DFT results

Within MACE-MPA-0 (machine-learned potential), SrNb2O6 (Pmma) is found to have a unit cell volume (Z = 2) of 253.8 Å³.